DFT results

* hexagonal PtSn(10-11)/monoclinic LaNbO4(22-1) junction: r2SCAN+rVV10 (remark: this method failed a lab check: work of separation) interface separation energy 0.95 J/m2
* I4/m XeIF7(001) on P42/nmc ZrO2(001): r2SCAN+rVV10 interface separation energy 0.18 J/m2, closest atomic contact across the interface 2.64 angstrom, interface dipole -0.84 eV